DFT results

HSEsol predicts that V5WRu4 (P4/mmm, no. 123) has a unit cell volume of 130.8 Å³ and a number of atoms in the cell of 10.
r²SCAN+U predicts that NaAg2CeCl6 (P21/c, no. 14) has a unit cell volume (Z = 2) of 513.0 Å³.
PET-MAD-S 1.6 (machine-learned potential) predicts that YScAg2 (P4/mmm, no. 123) has a unit cell volume (Z = 1) of 87.85 Å³.
MACE-MPA-0 (machine-learned potential) gives BiGa2FeO6 (R3, no. 146) (remark: not the ground state) a unit-cell volume (hexagonal axes, 30 atoms) of 347.4 Å³.
PET-OMat-S (machine-learned potential) predicts that Cd3Ag2Zn2P4 (P-3m1, no. 164) has a cell volume (Z = 1) of 217.6 Å³.
BEEF-vdW predicts that Rh2ZnIn (P4/mmm) has a volume of the unit cell (4 atoms) of 62.46 Å³ and a volume per atom of 15.61 Å³.
r²SCAN gives LaVAl2 (Cmcm, no. 63) a unit cell volume of 361.0 Å³ and a number of formula units Z of 4.
DFT-LDA gives argyrodite (Ag8GeS6) (remark: it relaxed far from the starting structure) a volume of the unit cell (60 atoms) of 1104 Å³.
r²SCANh gives Cu12Cd6Si5As2Te11S12 (P1, no. 1) a cell volume V (48 atoms) of 1109 Å³.
GGA-PBE gives GaAlP2 (R3m) a unit cell volume (hexagonal axes) of 250.6 Å³ and a number of atoms in the cell of 12.
r²SCAN predicts that YZr2Rh2Pt (I4/mmm) has a unit cell volume (Z = 4) of 456.8 Å³.
GGA-PBE predicts that NaScSi2O6 (C2/c) has a cell volume of 467.6 Å³, a number of atoms in the cell of 40 and a volume per atom of 11.69 Å³.